DFT (r2SCAN) predicts that AlZn2Rh (I4/mmm, #139) has a ΔHf of -0.53 eV/atom.

DFT (r2SCAN) predicts that WMoTa2N2 (P21/m, #11) ((2,2) superlattice) has a ΔHf of -0.86 eV/atom.

r2SCAN+U predicts that Cu3SrO4 (Pm-3n, #223) has a ΔHf of -1.33 eV/atom.

r2SCAN+rVV10 gives GaHg2AgSe4 (Cm, #8) a ΔHf of -0.33 eV/atom.

SG4 predicts that SrLa2Cu (P4mm) has a ΔHf of 0.05 eV/atom.

vdW-DF2 gives Ba2IrNi (R3m) a ΔHf of -0.40 eV/atom.

DFT (r2SCAN) gives TiCuTlTe3 (Cmcm, #63) a ΔHf of -0.53 eV/atom.

rMS-RPBEl predicts that LiRuPb2O6 (I4/m) (remark: doubtful: it includes the strain energy of another functional's geometry) has a ΔHf of -0.91 eV/atom.

BLYP+D3 gives BaAl2PbO6 (R-3) (remark: doubtful: it includes the strain energy of another functional's geometry) a ΔHf of -2.51 eV/atom.

PET-MAD-S 1.6 (machine-learned potential) gives In6P5Sb (C222, #21) a ΔHf of -0.32 eV/atom.

r2SCAN+D3(BJ) gives BiSb3S4Se2 (Cm) a ΔHf of -0.35 eV/atom.

RPA predicts that Rh2O3 (rhodium(III) oxide) (R-3c, #167) (structure from r2SCAN relaxation) has a ΔHf of -0.81 eV/atom. In experiments on Rh2O3 (phase not stated), the formation enthalpy is -91.5 kcal/mol (298 K).

r2SCAN+U predicts that Na2MnNpCl8 (P2/m) has a ΔHf of -1.96 eV/atom.

DFT (r2SCAN) predicts that CuLiO2 (C2/m, #12) has a ΔHf of -1.25 eV/atom.

DFT-PBEsol gives CdIn2GeAs4 (I-42m) a ΔHf of -0.13 eV/atom.

DFT (r2SCAN) gives YKRb2F6 (P21/c, #14) a ΔHf of -3.58 eV/atom.